Computed values

Crystal; Symmetry; Theory; Result
BiSr₂KO₅; Immm; r2SCAN+D4; "unit-cell volume 303.7 Å³; number of formula units Z 2"
ScS2; C2/m; r²SCAN; unit-cell volume (12 atoms) 255.8 Å³